DFT results

r2SCAN+U gives CsFeTiO4 in P63 a conventional cell volume (Z = 2) of 269.4 Å³. HSE06 gives intermetallic NbFePt2 in P4/mmm, #123 a conventional cell volume (4 atoms) of 60.65 Å³ and a volume per atom of 15.16 Å³. r2SCAN predicts that intermetallic FeZn4 in I4/m, #87 has a conventional cell volume of 134.0 Å³ and a number of atoms in the cell of 10. r2SCAN gives kyawthuite (BiSbO4) in C2/c a conventional cell volume (24 atoms) of 315.4 Å³. PBEsol gives the vanadium tin germanide V6SnGe in Pm-3, #200 a conventional cell volume of 110.9 Å³ and a number of formula units Z of 1. r2SCAN+rVV10 predicts that the zirconium molybdenum oxide Zr2MoO7 in P2_1/c, #14 has a conventional cell volume (80 atoms) of 968.0 Å³. r2SCAN gives the calcium tantalum oxide CaTaO3 in Pm-3m, #221 a conventional cell volume of 63.88 Å³ and a number of formula units Z of 1. r2SCAN gives ZnRh2In in Fm-3m a conventional cell volume (Z = 4) of 238.4 Å³. r2SCAN gives the calcium scandium hafnium nitride CaScHf2N4 in P6_3/mmc, #194 a conventional cell volume (Z = 2) of 195.0 Å³. PET-OMat-S (machine-learned potential) gives CHf2N4Nb2Ta in Cm, #8 a conventional cell volume (Z = 2) of 228.9 Å³. PBEsol gives Si a conventional cell volume of 162.1 Å³ and a number of atoms in the cell of 8. PET-OMat-S (machine-learned potential) gives Li5Cl4Br in R-3m a conventional cell volume (hexagonal axes) of 533.6 Å³ and a number of atoms in the cell of 30. r2SCAN predicts that intermetallic V2Rh3Ir3 in Pmmm, #47 has a conventional cell volume of 109.0 Å³ and a number of atoms in the cell of 8. r2SCAN gives InGa5ScSb7 in R3m a conventional cell volume (hexagonal axes, Z = 3) of 1290 Å³. SOGGA gives the aluminum rhodium silicide AlRh6Si4 in P-6m2, #187 a conventional cell volume (11 atoms) of 149.9 Å³ and a volume per atom of 13.62 Å³. HSE06 gives Sr3Lu2O5Te in P4/mmm a conventional cell volume of 209.0 Å³ and a number of atoms in the cell of 11. GFN1-xTB (tight binding) predicts that Ge has a conventional cell volume (8 atoms) of 195.1 Å³. LDA predicts that the platinum gold fluoride PtAuF4 in C2/m, #12 has a conventional cell volume (12 atoms) of 174.2 Å³. vdW-DF3-opt1 gives O6SSrTe in R3, #146 a conventional cell volume (hexagonal axes, Z = 3) of 564.1 Å³. r2SCAN gives ZrRu2O6 in Pnnm a conventional cell volume (18 atoms) of 204.5 Å³. SevenNet-l3i5 (machine-learned potential) predicts that the barium ruthenium tantalum oxide Ba2RuTaO6 in Fm-3m, #225 has a conventional cell volume of 553.8 Å³, a number of formula units Z of 4 and a volume per atom of 13.85 Å³. r2SCAN gives W2Al in P-3m1 a conventional cell volume (Z = 1) of 46.47 Å³ and a volume per atom of 15.49 Å³. MACE-MPA-0 (machine-learned potential) gives MgCd2ZnSe4 in I-4 a conventional cell volume of 442.7 Å³, a number of formula units Z of 2 and a volume per atom of 27.67 Å³. rev-vdW-DF2 predicts that MgSSeSn in P-6m2, #187 has a conventional cell volume of 249.6 Å³ and a number of formula units Z of 2. PBE predicts that Bi2O2Se in I4/mmm, #139 has a conventional cell volume (Z = 2) of 190.9 Å³. r2SCAN+D4 gives SbAsS3 in Pnma a conventional cell volume (20 atoms) of 477.2 Å³ and a volume per atom of 23.86 Å³. r2SCAN predicts that Cd4S3Se in C2/m, #12 has a conventional cell volume of 337.0 Å³ and a number of formula units Z of 2. PBEsol gives the potassium cobalt nickel fluoride K2CoNiF6 in P4/mmm, #123 (remark: doubtful: a missing or small moment may come from starting with too little spin, or none) a conventional cell volume of 122.4 Å³ and a number of formula units Z of 1. r2SCAN predicts that ZnHfN2 in R-3m has a conventional cell volume (hexagonal axes, 12 atoms) of 165.5 Å³. PBE+U predicts that the calcium magnesium chromium oxide CaMgCr4O8 in Pmmn, #59 has a conventional cell volume (Z = 2) of 326.2 Å³. PBEsol predicts that cubic O3Re has a conventional cell volume of 52.57 Å³ and a number of atoms in the cell of 4. r2SCAN+rVV10 gives intermetallic YZrRu2 in P4/mmm, #123 a conventional cell volume (4 atoms) of 72.84 Å³.